Calculated properties

Q: What does r²SCAN give for Ba8IrAu2Zn in #10?
A: The D(E_F) with spin-orbit interaction is 0.66 per eV per atom.

Task: estimate the r²SCAN result for ScTi3Sn2C2 in #156.
Answer: D(E_F) with spin-orbit interaction 0.38 per eV per atom

Q: What does r²SCAN+rVV10 give for Au2InTe3 in #9?
A: The D(E_F) with spin-orbit interaction is 0.38 per eV per atom.

Task: estimate the r²SCAN result for BaPt2Zn3 in #63.
Answer: D(E_F) with spin-orbit interaction 0.40 per eV per atom

Task: estimate the r²SCAN result for Hf6Al7 in #166.
Answer: D(E_F) with spin-orbit interaction 0.39 per eV per atom and cohesive energy with SOC 5.20 eV atom⁻¹

Task: estimate the r²SCAN result for Sr2Rh4GeBi3 in #115.
Answer: D(E_F) with spin-orbit interaction 0.62 per eV per atom

Task: estimate the r²SCAN+rVV10 result for CuHg2InSe4 in Cm.
Answer: D(E_F) with spin-orbit interaction 0.007 per eV per atom

Task: estimate the r²SCAN result for Hf2Zr4C3Sb3 in #15.
Answer: D(E_F) with spin-orbit interaction 0.46 per eV per atom

Q: What does r²SCAN+rVV10 give for InSbTe2 in P21/m?
A: The D(E_F) with spin-orbit interaction is 0.14 per eV per atom.

Q: What does r²SCAN give for Sc4NiPt2Ag in R-3m?
A: The D(E_F) with spin-orbit interaction is 0.62 per eV per atom.

Q: What does r²SCAN give for Fe5RhIr6 in #65?
A: The D(E_F) with spin-orbit interaction is 0.58 per eV per atom and the cohesive energy with SOC is 5.69 eV atom⁻¹.

Task: estimate the r²SCAN result for Na2Li3IrO6 in #12.
Answer: D(E_F) with spin-orbit interaction 0.38 per eV per atom and cohesive energy with SOC 4.06 eV atom⁻¹

Task: estimate the r²SCAN+rVV10 result for NbNi2TeSe2 in #11.
Answer: D(E_F) with spin-orbit interaction 0.58 per eV per atom

Task: estimate the r²SCAN+rVV10 result for InSb2Te4 in #63.
Answer: D(E_F) with spin-orbit interaction 0.40 per eV per atom

Q: What does r²SCAN give for Ca2PdAu3Zn4 in #115?
A: The D(E_F) with spin-orbit interaction is 0.39 per eV per atom.

Task: estimate the r²SCAN result for Ti5NbIr6 in #71.
Answer: D(E_F) with spin-orbit interaction 0.47 per eV per atom and cohesive energy with SOC 6.58 eV atom⁻¹

Task: estimate the r²SCAN result for BaIr2PdGa4 in R-3m.
Answer: D(E_F) with spin-orbit interaction 0.34 per eV per atom

Q: What does r²SCAN give for Co4Ir in #87?
A: The D(E_F) with spin-orbit interaction is 0.74 per eV per atom and the cohesive energy with SOC is 4.96 eV atom⁻¹.

Task: estimate the r²SCAN+rVV10 result for CoCr3Te8 in #12.
Answer: D(E_F) with spin-orbit interaction 0.49 per eV per atom

Task: estimate the r²SCAN result for Tb2Rh3Sn5 in #36.
Answer: D(E_F) with spin-orbit interaction 0.40 per eV per atom

Task: estimate the r²SCAN result for HfNb2Mo8 in #12.
Answer: D(E_F) with spin-orbit interaction 0.50 per eV per atom

Task: estimate the r²SCAN+rVV10 result for CoRh2Te6 in #12.
Answer: D(E_F) with spin-orbit interaction 0.50 per eV per atom

Task: estimate the r²SCAN result for V6CoSn in #200.
Answer: D(E_F) with spin-orbit interaction 1.15 per eV per atom

Q: What does r²SCAN give for Ta3V3Sn2 in #155?
A: The D(E_F) with spin-orbit interaction is 1.01 per eV per atom.

Q: What does r²SCAN give for K2Pd3PaS6 in #69?
A: The D(E_F) with spin-orbit interaction is 0.49 per eV per atom.

Task: estimate the r²SCAN+rVV10 result for Ba6As2PTe in P21/c.
Answer: D(E_F) with spin-orbit interaction 0.32 per eV per atom

Task: estimate the r²SCAN result for HfCo2Si2 in I4/mmm.
Answer: D(E_F) with spin-orbit interaction 0.40 per eV per atom and cohesive energy with SOC 5.60 eV atom⁻¹

Q: What does r²SCAN give for ScIrGaAl4 in #123?
A: The D(E_F) with spin-orbit interaction is 0.25 per eV per atom.

Q: What does r²SCAN+rVV10 give for Ca5Sb4 in Cmce?
A: The D(E_F) with spin-orbit interaction is 0.06 per eV per atom.

Task: estimate the r²SCAN result for CaAgSn3 in #65.
Answer: D(E_F) with spin-orbit interaction 0.30 per eV per atom

Task: estimate the r²SCAN result for La2Rh4CuSn3 in #115.
Answer: D(E_F) with spin-orbit interaction 0.52 per eV per atom

Task: estimate the r²SCAN result for Hf6PdGe2 in #189.
Answer: D(E_F) with spin-orbit interaction 0.71 per eV per atom